{"compound": "ScCuAlSn", "space_group": "Pmmm, no. 47", "method": "HSE12s", "cell volume [Å³]": 72.50, "number of atoms in the cell": 4, "volume per atom [Å³]": 18.12}